{"compound": "In3P2As", "space_group": "I-4m2", "method": "PET-OMAD-S (machine-learned potential)", "cell volume [Å³]": 315.8, "number of atoms in the cell": 12}
{"compound": "BaGeSi3O9", "space_group": "Ama2", "method": "DFT-r2SCAN", "cell volume (Z = 4) [Å³]": 711.2}
{"compound": "MoNb2C", "space_group": "Cmcm", "method": "DFT-r2SCAN", "cell volume [Å³]": 225.7, "number of formula units Z": 4}
{"compound": "Ca2FeRu3Si2P2", "space_group": "Cm", "method": "DFT-r2SCAN", "cell volume [Å³]": 637.6, "number of formula units Z": 4}
{"compound": "SrAl2TiO6", "space_group": "I-42m", "method": "SevenNet-l3i5 (machine-learned potential)", "cell volume (Z = 2) [Å³]": 203.4}
{"compound": "Fe3Ge", "space_group": "Pm-3m", "method": "SCAN+rVV10", "cell volume (Z = 1) [Å³]": 48.02}
{"compound": "CaIrCuZn", "space_group": "R3m", "method": "DFT-HSE06", "cell volume (hexagonal axes) [Å³]": 236.5, "number of formula units Z": 3}
{"compound": "ordered MgS0.5Te0.5", "space_group": "R3m", "method": "DFT-HSE06", "cell volume (hexagonal axes, 12 atoms) [Å³]": 332.9, "volume per atom [Å³]": 27.74}
{"compound": "ordered Zn0.2Cd0.8Se0.2S0.8", "space_group": "P1", "method": "Stillinger-Weber (force field)", "cell volume (10 atoms) [Å³]": 243.6}
{"compound": "TmGdMnB2", "space_group": "Pnma", "method": "PBE+U", "cell volume (Z = 4) [Å³]": 346.2}
{"compound": "CuNi4O5", "space_group": "C2/m", "method": "r2SCAN+U", "cell volume (Z = 2) [Å³]": 184.2}
{"compound": "BaEuO2", "space_group": "R-3m", "method": "DFT-r2SCAN", "cell volume (hexagonal axes) [Å³]": 219.6, "number of atoms in the cell": 12}
{"compound": "TiWCo3Al3", "space_group": "R-3m", "method": "MACE-MPA-0 (machine-learned potential)", "cell volume (hexagonal axes, 24 atoms) [Å³]": 316.0, "volume per atom [Å³]": 13.17}
{"compound": "Ag2SiSe3", "space_group": "P21/c", "method": "DFT-r2SCAN", "cell volume [Å³]": 585.1, "number of atoms in the cell": 24}
{"compound": "LiLuSn", "space_group": "F-43m", "method": "DFT-r2SCAN", "cell volume (Z = 4) [Å³]": 268.4}
{"compound": "Pd5AlSe2", "space_group": "I4/mmm", "method": "DFT-r2SCAN", "cell volume [Å³]": 290.7, "number of formula units Z": 2}
{"compound": "GeC7", "space_group": "P-43m", "method": "PET-OMat-S (machine-learned potential)", "cell volume [Å³]": 57.73, "number of formula units Z": 1, "volume per atom [Å³]": 7.216}
{"compound": "In5NP3As", "space_group": "Imm2", "method": "PET-OMat-S (machine-learned potential)", "cell volume (20 atoms) [Å³]": 491.3}
{"compound": "C24H15F6O8SbS8", "space_group": "P-1", "method": "SevenNet-l3i5+D3(BJ) (machine-learned potential)", "cell volume (Z = 1) [Å³]": 730.9}
{"compound": "TlFeO2", "space_group": "P21", "method": "r2SCAN+U", "cell volume (24 atoms) [Å³]": 434.9}
{"compound": "Si2CGe", "space_group": "Pmn21", "method": "BEEF-vdW", "cell volume (8 atoms) [Å³]": 120.9}
{"compound": "Fe8Co6MnNi", "space_group": "Fmmm", "method": "MACE-MPA-0 (machine-learned potential)", "cell volume [Å³]": 743.1, "number of atoms in the cell": 64}
{"compound": "TiPdGe", "space_group": "P-62m", "method": "PET-OMat-S (machine-learned potential)", "cell volume (9 atoms) [Å³]": 142.7}
{"compound": "B20 cobalt monosilicide", "method": "DFT-PBE", "cell volume [Å³]": 87.04, "number of atoms in the cell": 8}